DFT results

Q: What does HSE12s give for the (101̄0) face of Sc₃PtZn₃Si₂ in P6̄2m (22.5 Å thick layer)?
A: The density of states within about 0.2 eV of the Fermi level is 0.276 states/eV per atom.

Task: estimate the DFT-r2SCAN result for SrCa₃Cu₄ in P3m1 (-1% axial strain in the [11̄00] direction).
Answer: density of states within about 0.2 eV of the Fermi level 0.522 states/eV per atom, energy relative to the unstrained cell 0.522 meV/atom and uniaxial stress, positive in tension -0.541 GPa

Task: estimate the DFT (LDA) result for In₃GaAs₃P in P4/mmm (biaxial ε∥ = +1.2%, (001) plane).
Answer: density of states within about 0.2 eV of the Fermi level 0.574 states/eV per atom

Q: What does vdW-DF-cx give for PdNi₃Si₄ in Amm2 (biaxial ε∥ = -2%, (100) plane)?
A: The density of states within about 0.2 eV of the Fermi level is 0.270 states/eV per atom.